film of Ta2Si on GaN(000-1) | r²SCAN with HSE06 band edges (remark: this method failed its lab check) | electron Schottky barrier 0.12 eV | hole Schottky barrier 3.03 eV
fcc Al(111)/antifluorite Na2O(111) interface | r²SCAN+rVV10 with HSE06 band edges (remark: this method failed a lab check: a barrier's change between two metals on one substrate) | electron Schottky barrier 1.73 eV | hole Schottky barrier 1.86 eV
Bi(0001)/TiO2(101) (anatase structure) stack | r²SCAN+rVV10 with HSE06 band edges | electron Schottky barrier 0.30 eV
Sn on SiGe(110) | r²SCAN with HSE06 band edges | electron Schottky barrier 0.797 eV | hole Schottky barrier 0.238 eV
hexagonal TaB2(0001)/cubic ZrOS(110) interface | r²SCAN+rVV10 with HSE06 band edges (remark: this method failed a lab check: a barrier's change between two metals on one substrate) | electron Schottky barrier 0.63 eV | hole Schottky barrier 2.85 eV
P6/mmm LaCu2(10-11) on P63mc ZnO(10-10) | r²SCAN+rVV10 with HSE06 band edges (remark: this method failed a lab check: a barrier's change between two metals on one substrate) | electron Schottky barrier -0.0822 eV | hole Schottky barrier 2.60 eV
hexagonal V2AlC(0001)/tetragonal TeO2(101) interface | r²SCAN+rVV10 with HSE06 band edges (remark: this method failed a lab check: a barrier's change between two metals on one substrate) | electron Schottky barrier 1.31 eV | hole Schottky barrier 2.82 eV
Co(0001) on TiO2(101) (rutile structure) | r²SCAN+rVV10 with HSE06 band edges | electron Schottky barrier 0.477 eV
4H-SiC/amorphous Sn0.6Sr0.4O1.6 interface | r²SCAN with hybrid band edges (remark: a learned potential made the glass; this method failed a lab check: barrier for electrons) | conduction band offset (CBO, Sn0.6Sr0.4O1.6 relative to 4H-SiC) -1.433 eV
GaN/amorphous Ba0.7Si0.3O0.95N0.24 interface | r²SCAN with hybrid band edges (remark: a learned potential made the glass; this method failed a lab check: barrier for electrons) | conduction band offset (CBO, Ba0.7Si0.3O0.95N0.24 relative to GaN) 0.981 eV
I4/mcm W5Si3(100) on Pna21 CdP2(010) | r²SCAN+rVV10 with HSE06 band edges (remark: this method failed a lab check: a barrier's change between two metals on one substrate) | electron Schottky barrier 1.03 eV | hole Schottky barrier 1.09 eV
S_Si at the TiSi(010)/Si(110) interface, 1.59×10¹⁴ per cm² | HSE06 (remark: an idealized interface; the same calculation in r2SCAN failed its lab check) | electron injection barrier at the contact 0.37 eV | p-type Schottky barrier height 0.78 eV
fcc Al(110)/orthorhombic Sr2PdO3(001) interface | r²SCAN+rVV10 with HSE06 band edges (remark: this method failed a lab check: a barrier's change between two metals on one substrate) | electron Schottky barrier 0.350 eV | hole Schottky barrier 1.68 eV
hexagonal C(0001)/rhombohedral Y6WO12(10-11) interface | r²SCAN+rVV10 with HSE06 band edges (remark: this method failed a lab check: a barrier's change between two metals on one substrate) | electron Schottky barrier 1.93 eV | hole Schottky barrier 2.49 eV
delafossite PtCoO2(01-12)/orthorhombic CaSO4(100) interface | r²SCAN+rVV10 with HSE06 band edges (remark: this method failed a lab check: a barrier's change between two metals on one substrate) | electron Schottky barrier 4.41 eV | hole Schottky barrier 3.81 eV
fcc Ag(111)/orthorhombic CsCuO(110) interface | r²SCAN+rVV10 with HSE06 band edges (remark: this method failed a lab check: a barrier's change between two metals on one substrate) | electron Schottky barrier 1.54 eV | hole Schottky barrier 0.650 eV
amorphous Y0.6Si0.4O1.7 on 4H-SiC | r²SCAN with hybrid band edges (remark: a learned potential made the glass; this method failed a lab check: barrier for electrons) | conduction band offset (CBO, Y0.6Si0.4O1.7 relative to 4H-SiC) 1.33 eV
Fm-3m Al(100) on I-42m Cu2CdGeTe4(001) | r²SCAN+rVV10 with HSE06 band edges (remark: this method failed a lab check: a barrier's change between two metals on one substrate) | electron Schottky barrier 0.09 eV | hole Schottky barrier 0.43 eV
rhombohedral Pt2Te3(0001)/trigonal SnSe2(0001) interface | r²SCAN+rVV10 with HSE06 band edges (remark: this method failed a lab check: a barrier's change between two metals on one substrate) | electron Schottky barrier 0.43 eV | hole Schottky barrier 0.84 eV
Pd(111)/LaAlO3(10−14) (rhombohedral perovskite type) stack | r²SCAN+rVV10 with HSE06 band edges | electron Schottky barrier 2.17 eV
4H-SiC/amorphous Nb0.9In0.1O2.4 interface | r²SCAN with hybrid band edges (remark: a learned potential made the glass; this method failed a lab check: barrier for electrons) | conduction band offset (CBO, Nb0.9In0.1O2.4 relative to 4H-SiC) -0.196 eV
orthorhombic Pd7Se4(010)/monoclinic HfS3(001) interface | r²SCAN+rVV10 with HSE06 band edges (remark: this method failed a lab check: a barrier's change between two metals on one substrate) | electron Schottky barrier 0.575 eV | hole Schottky barrier 1.36 eV
film of Au3Zn on GaAs(100) | r²SCAN with HSE06 band edges (remark: this method failed its lab check) | electron Schottky barrier 0.82 eV | hole Schottky barrier 0.41 eV
hexagonal Sr(0001)/SiO2(101) (P41212) interface | r²SCAN+rVV10 with HSE06 band edges (remark: this method failed a lab check: a barrier's change between two metals on one substrate) | electron Schottky barrier 1.78 eV | hole Schottky barrier 5.77 eV
film of Nb5Sb4 on SiGe(110) | r²SCAN with HSE06 band edges (remark: this method failed its lab check) | electron Schottky barrier 0.70 eV | hole Schottky barrier 0.33 eV
4H-SiC/amorphous Ba0.8Hf0.2O1.2 interface | r²SCAN with hybrid band edges (remark: a learned potential made the glass; this method failed a lab check: barrier for electrons) | conduction band offset (CBO, Ba0.8Hf0.2O1.2 relative to 4H-SiC) -0.156 eV
film of Zr on AlGaAs2(110) | r²SCAN with HSE06 band edges (remark: this method failed a lab check: a barrier's change between two contacts on one III–V crystal; this method failed a lab check: a barrier's change between two nitrides or other such compounds on Si or Ge) | electron Schottky barrier 0.71 eV | hole Schottky barrier 1.03 eV
Ta(110) on NaF(110) (rock salt structure) | r²SCAN+rVV10 with HSE06 band edges | electron Schottky barrier 1.89 eV
Co(0001)/SrO-terminated SrTiO3(001) (cubic perovskite type) stack | r²SCAN+rVV10 with HSE06 band edges | electron Schottky barrier 0.66 eV
C49 ZrSi2(021)/rhombohedral ZnPtF6(12-32) interface, coincidence cell 2 | r²SCAN+rVV10 with HSE06 band edges (remark: this method failed a lab check: a barrier's change between two metals on one substrate) | electron Schottky barrier 1.03 eV | hole Schottky barrier 3.24 eV
NaCl-type ThGe(100)/hexagonal CdS(10-10) interface | r²SCAN+rVV10 with HSE06 band edges (remark: this method failed a lab check: a barrier's change between two metals on one substrate) | electron Schottky barrier 0.16 eV | hole Schottky barrier 2.03 eV
cubic Ir(111)/orthorhombic Si2CN4(100) interface | r²SCAN+rVV10 with HSE06 band edges (remark: this method failed a lab check: a barrier's change between two metals on one substrate) | electron Schottky barrier 3.51 eV | hole Schottky barrier 2.25 eV